DFT results

When CdSbScTe (space group R3m) is calculated with PBEsol, the unit-cell volume (hexagonal axes) is 413.4 Å³ and the number of formula units Z is 3.
We ran PBEsol on MgZn (space group Pm3̄m) and found that its conventional cell volume is 33.85 Å³ and its number of formula units Z is 1.
We ran PET-MAD-S 1.6 (machine-learned potential) on AuCu₆Si (space group P6̄m2) and found that its volume of the unit cell is 99.09 Å³ and its number of formula units Z is 1.
When As₂O₃ (space group P2/c) is calculated with PBE, the unit cell volume (20 atoms) is 292.4 Å³.
We ran LDA on InTe (space group Fm-3m) and found that its unit cell volume is 225.0 Å³ and its number of formula units Z is 4.
We ran r2SCAN on Cu₂GeNiSe₄ (space group C2) and found that its cell volume V (Z = 4) is 673.3 Å³.
When CdLu₂N₈O₂₄ (space group I4̄) is calculated with HSE06, the unit-cell volume (70 atoms) is 1296 Å³.
When ScTi9Te12 (space group C2/m) is calculated with PBEsol, the unit cell volume (Z = 2) is 1008 Å³ and the volume per atom is 22.90 Å³.
We ran r2SCAN on Ag₇O₂₄V₈ (space group P2) and found that its unit-cell volume is 567.8 Å³, its number of formula units Z is 1 and its volume per atom is 14.56 Å³.
When AlCd₇PTe₃₁Zn₂₄ (space group Cm) is calculated with HSEsol, the volume of the conventional unit cell is 3700 Å³ and the number of formula units Z is 2.
When NbO₆RuSr₂ (space group P4/mmm) is calculated with PBE, the unit-cell volume is 129.1 Å³ and the number of formula units Z is 1.
When Co₄Mn₅Pd (space group P4/m) is calculated with MACE-MPA-0 (machine-learned potential), the unit cell volume is 126.1 Å³ and the number of atoms in the cell is 10.
We ran r2SCAN on Cu₄MgNb₂Te₈ (space group C222) and found that its conventional cell volume is 910.8 Å³ and its number of atoms in the cell is 30.
When GeRhRuZn (space group F4̄3m) is calculated with r2SCAN, the cell volume V is 213.1 Å³ and the number of formula units Z is 4.
We ran HSE06 on Al₆Ba₄O₁₂S (space group I4̄3m) and found that its cell volume V is 856.8 Å³ and its number of atoms in the cell is 46.
When BiLaOZn (space group P4/nmm) is calculated with r2SCAN, the unit cell volume (Z = 2) is 178.6 Å³.